Simulation summary

CoBi2O6 (P-31m)
functional: PBEsol+DMFT
maximum PM-phase persistent d-shell moment: 2.820 μ_B
instantaneous d-shell moment (maximum over sites): 2.863 μ_B